{"compound": "Ca2SnSe4", "space_group": "Pnma", "method": "r2SCAN+rVV10", "electron occupation of the 5s subshell per tin atom": 1.2, "occupied Sn 5s band center relative to the valence band maximum [eV]": -7.63, "electron occupation of the 5p subshell per tin atom": 2.1, "electron occupation of the 4p subshell per selenium atom": 5.0, "occupied Se 4p band center relative to the valence band maximum [eV]": -1.47}